orthorhombic rubidium cadmium chloride RbCdCl3 (Pnma, no. 62), Ag substitutional on Cd (Ag_Cd) by r²SCAN+rVV10 with HSE06 band edges => spectral width of the emission at room temperature (e⁻ capture, initial q = 0) 0.56 eV
trigonal CaAs2O6 (P-31m, no. 162), O self-interstitial (O_i) by r²SCAN with HSE06 band edges (remark: further charges may be stable) => spectral width of the emission at room temperature (e⁻ capture, initial q = +1) 0.80 eV
monoclinic Cu2HfTe2Se (C2/m, no. 12), vacancy on the Te sublattice (V_Te), site 4i at 0.42 0 0.63 by r²SCAN with HSE06 band edges => spectral width of the emission at room temperature (e⁻ capture, initial q = +2) 0.27 eV
monoclinic barium indium oxide BaIn2O4 (P21/c, no. 14), K substitutional on Ba (K_Ba), site 4e at 0.08 0.24 0.44 by r²SCAN with HSE06 band edges => spectral width of the emission at room temperature (e⁻ capture, initial q = 0) 0.58 eV
orthorhombic barium titanium oxide Ba4Ti3O10 (Fmm2, no. 42), vacancy on the O sublattice (V_O), site 8c at 0 0.07 0.52 by r²SCAN with HSE06 band edges (remark: further charges may be stable) => FWHM at room temperature of the luminescence from hole capture by a centre of charge +1 0.46 eV
rhombohedral Sc2(CN2)3 (R-3c, no. 167), S substitutional on N (S_N) by r²SCAN with HSE06 band edges => FWHM at room temperature of the luminescence from hole capture by a centre of charge -1 0.76 eV
orthorhombic magnesium cadmium sulfide Mg2CdS3 (Fdd2, no. 43), vacancy on the S sublattice (V_S), site 16b at 0.01 0.08 0.88 by r²SCAN with HSE06 band edges (remark: further charges may be stable) => FWHM at room temperature of the luminescence from hole capture by a centre of charge +1 0.60 eV
pseudocubic Si3P4 (P-43m, no. 215), Nb substitutional on Si (Nb_Si) by r²SCAN with HSE06 band edges => spectral width of the emission at room temperature (e⁻ capture, initial q = +1) 0.36 eV
monoclinic yttrium tin fluoride YSnF7 (P21/c, no. 14), S substitutional on F (S_F), site 4e at 0.02 0.74 0.95 by r²SCAN with HSE06 band edges (remark: further charges may be stable) => FWHM at room temperature of the luminescence from hole capture by a centre of charge -1 0.72 eV
MgGa2GeN4 (I-42m), Li on Mg's site by r²SCAN with HSE06 band edges (remark: further charges may be stable) => spectral width of the emission at room temperature (e⁻ capture, initial q = 0) 0.53 eV
monoclinic calcium platinum tin oxide Ca2PtSnO6 (P21/c, no. 14), N substitutional on O (N_O), site 4e at 0.14 0.2 0.45 by r²SCAN with HSE06 band edges => FWHM at room temperature of the luminescence from hole capture by a centre of charge -1 0.46 eV
2H-WSe2 (P63/mmc, no. 194), Ni interstitial defect (Ni_i) by HSE06 (remark: further charges may be stable) => spectral width of the emission at room temperature (e⁻ capture, initial q = +1) 0.22 eV
alpha-KHF2, Na substitutional on K (Na_K) by r²SCAN with HSE06 band edges => spectral width of the emission at room temperature (e⁻ capture, initial q = +1) 1.25 eV
monoclinic MgTi2O2(PO4)2 (P21/c, no. 14), vacancy on the O sublattice (V_O), site 4e at 0.23 0.16 1.0 by r²SCAN with HSE06 band edges (remark: further charges may be stable) => FWHM at room temperature of the luminescence from hole capture by a centre of charge +1 0.71 eV
Na2HfSi2O7 (P-1), Al on Si's site, site 2i at 0.27 0.85 0.85 by r²SCAN with HSE06 band edges => spectral width of the emission at room temperature (e⁻ capture, initial q = 0) 0.82 eV
double perovskite Ca3TeO6, C substitutional on O (C_O), site 4e at 0.26 0.73 0.43 by r²SCAN with HSE06 band edges => spectral width of the emission at room temperature (e⁻ capture, initial q = +4) 0.76 eV